Calculated properties

SOGGA11 gives SrCrF6 (R-3m) a magnetic moment of 0.25 μB per atom.
r²SCAN gives La4MnOS6 (P63mc) (remark: without LO-TO splitting) a top zone-centre optical mode of 377 cm-1.
r²SCAN gives Mn5Pd6Zn (Immm) a minimum Pd–Zn interatomic distance of 2.67 Å and a minimum Mn–Pd interatomic distance of 2.68 Å.
HSE predicts that the (11-1) surface of Ba3MoO6 (C2/m) (ending in O over Ba, from the bulk band edges) has a surface IP of 4.64 eV.
PBEsol+SOC gives Rh3Zn2Sn (P-3m1) an electron-phonon coupling parameter λep of 0.07, a partial λ of the lowest three phonon branches relative to λ_tot of 32 %, a superconducting critical temperature Tc of 0.00 K, an anisotropic superconducting transition temperature of 0.00 K, an electronic specific heat coefficient γ including electron-phonon enhancement of 4.1 mJ/(K² mol of formula units) and a spin-summed density of states at the Fermi energy of 0.27 per eV per atom.
r²SCAN gives TiCoPtZn (F-43m) a ħω_p of 3.39 eV, a vF,rms of 4.36 ×10⁵ m/s and a product of electrical resistivity ρ and carrier mean free path λ of 19.0 ×10⁻¹⁶ Ω m².
r²SCAN+rVV10 predicts that Ni(001) in contact with Zr-terminated CaZrO3(010) (orthorhombic perovskite structure) (remark: this method failed a lab check: a work of adhesion's change between two substrates) has an ideal work of separation (W_sep) of 1.87 J/m², a work of adhesion (capped at twice the metal surface energy) of 1.87 J/m² and a Young contact angle θY of 111 degrees.
r²SCAN gives YMnCoC2 (I-4m2) a C_abs/V of a small sphere in water (400–700 nm) of 19 μm²/μm³ and a C_abs/V of a small sphere in water (700–1350 nm) of 6.0 μm²/μm³.
r²SCAN gives the Ni2Si(101) surface (Pnma) (treated as non-magnetic) an electron work function of 4.95 eV. Experiment gives Ni2Si (Pnma) a work function of 4.94 eV.
r²SCAN gives the δ-NiIn(110) surface (Pm-3m) (treated as non-magnetic) an electron work function of 4.55 eV.
r²SCAN predicts that Zr2Ta3Ru (P63/mmc) has a CIE L* of 82, a CIE a* of 0.00, a CIELAB b* of 9 and a metric chroma C*ab of 9.
r²SCAN+rVV10 gives the point defect V_Ga (q = 0) in BaGa2GeSe6 (P1) (under gallium-rich conditions) a formation energy of 3.52 eV.
r²SCAN gives Cu2Zn3 (P-3m1) a wavelength at the reflectance minimum of 420 nm and a reflectivity at the dip wavelength of 47 %.
r²SCAN+rVV10 with HSE06 band edges predicts that a vanadium atom occupying a Ni lattice site in CdI2-type NiO2 (remark: further charges may be stable) has a no. of unpaired electrons for defect charge +1 of 0.00 and a no. of unpaired electrons for defect charge 0 of 1.
a learned potential predicts that glassy Si0.87Ta0.13O2.06 has a mass density (ρ) of 2.836 g/cm3, a total atom concentration of 64.596 atoms/nm³ and an average cation coordination number of 4.134.
r²SCAN gives Mg2RhSn (P63/mmc) an average volume of magnesium atoms by Bader partitioning of 6.9 Å^3, an average volume of rhodium atoms by Bader partitioning of 35.0 Å^3 and an average volume of tin atoms by Bader partitioning of 28.0 Å^3.